[r²SCAN] ClFYb (No. 129), at T = 300 K: median speed (heat carriers along the best direction) = 1.6 km/s, median lifetime (heat carriers along the best direction) = 5.4 ps
[r2SCAN with HSE06 band edges] wurtzite gallium mononitride, potassium-for-gallium substitution: unpaired electrons (charge +1) = 3, unpaired electrons (charge 0) = 2, unpaired electrons (charge -1) = 1, unpaired electrons (charge -2) = 0.00
[r²SCAN] CdO6Sn2Sr (No. 146) (remark: doubtful): hole mass (harmonic mean over directions) = 2.167 m_e
[r²SCAN] Ce2N6NbTa (No. 14): mean Bader charge (Ce) = 2.10 e, mean Bader charge (Ta) = 2.63 e, mean Bader charge (Nb) = 2.49 e, mean Bader charge (N) = -1.56 e